compound	symmetry	experiment	theory	remark	result
MgMnGa$_4$Se$_8$	P$\bar{4}$	-	r2SCAN+rVV10 and HSE06	signs depend on the cell's orientation	piezoelectric strain constant d14 2.9 pC/N; piezoelectric strain constant d15 0.3 pC/N; piezoelectric strain constant d31 -0.8 pC/N; piezoelectric strain constant d36 6.2 pC/N
Co$_2$VO$_3$(PO$_4$)	Cm	-	r2SCAN+U and HSE06	signs depend on the cell's orientation	piezoelectric strain constant d31 -4.0 pC/N; piezoelectric strain constant d32 0.9 pC/N; piezoelectric strain constant d33 2.2 pC/N; piezoelectric strain constant d35 6.5 pC/N
ordered BeSiAs$_{0.5}$P$_{1.5}$	C2	-	r²SCAN	signs depend on the cell's orientation	piezoelectric strain constant d14 -1.0 pC/N; piezoelectric strain constant d16 1.6 pC/N; piezoelectric strain constant d21 0.9 pC/N; piezoelectric strain constant d22 0.1 pC/N; piezoelectric strain constant d23 -0.7 pC/N; piezoelectric strain constant d25 -1.3 pC/N
Mg$_2$SiO$_4$ (magnesium orthosilicate)	I$\bar{4}$2d	-	r²SCAN	signs depend on the cell's orientation	piezoelectric strain constant d14 10.2 pC/N; piezoelectric strain constant d36 29.4 pC/N
Se2S	C2	-	r2SCAN+rVV10 and r2SCAN	signs depend on the cell's orientation	piezoelectric strain constant d34 11.0 pC/N; piezoelectric strain constant d36 -6.1 pC/N
MgHg$_2$Te$_3$	Cc	-	r2SCAN+rVV10 and r2SCAN	signs depend on the cell's orientation	piezoelectric strain constant d31 1.2 pC/N; piezoelectric strain constant d32 1.5 pC/N; piezoelectric strain constant d33 -2.9 pC/N; piezoelectric strain constant d35 1.0 pC/N
NiCoV$_4$O$_{12}$	P1	-	r2SCAN+U and HSE06	signs depend on the cell's orientation	piezoelectric strain constant d31 0.1 pC/N; piezoelectric strain constant d32 0.0 pC/N; piezoelectric strain constant d33 -0.1 pC/N; piezoelectric strain constant d34 -0.1 pC/N; piezoelectric strain constant d35 0.4 pC/N; piezoelectric strain constant d36 0.0 pC/N
Nb$_2$FeNiSn$_2$	I$\bar{4}$2d	-	r²SCAN	signs depend on the cell's orientation	piezoelectric strain constant d14 21.9 pC/N; piezoelectric strain constant d36 26.5 pC/N
HfSnSi$_2$O$_7$	C2	-	r²SCAN	signs depend on the cell's orientation	piezoelectric strain constant d14 -42.9 pC/N; piezoelectric strain constant d16 42.4 pC/N; piezoelectric strain constant d21 0.0 pC/N; piezoelectric strain constant d22 -0.9 pC/N; piezoelectric strain constant d23 0.2 pC/N; piezoelectric strain constant d25 -2.6 pC/N
ZnMnAl4Se8	P-4	-	r2SCAN+rVV10 and HSE06	signs depend on the cell's orientation	piezoelectric strain constant d14 3.1 pC/N; piezoelectric strain constant d15 -0.1 pC/N; piezoelectric strain constant d31 -0.6 pC/N; piezoelectric strain constant d36 4.3 pC/N
AlGeP	P3m1	-	r²SCAN	signs depend on the cell's orientation	piezoelectric strain constant d15 -1.0 pC/N; piezoelectric strain constant d22 -0.1 pC/N; piezoelectric strain constant d31 -0.2 pC/N; piezoelectric strain constant d33 0.7 pC/N
Bi12SiO20	I23	piezoelectric coefficient d14 40 pC/N (cubic, single crystal)	r²SCAN	signs depend on the cell's orientation	piezoelectric strain constant d14 59.6 pC/N
K$_2$TiSi$_3$O$_9$	R3	-	r²SCAN	signs depend on the cell's orientation	piezoelectric strain constant d11 -4.2 pC/N; piezoelectric strain constant d14 -2.1 pC/N; piezoelectric strain constant d15 5.0 pC/N; piezoelectric strain constant d22 -1.7 pC/N; piezoelectric strain constant d31 3.8 pC/N; piezoelectric strain constant d33 -6.7 pC/N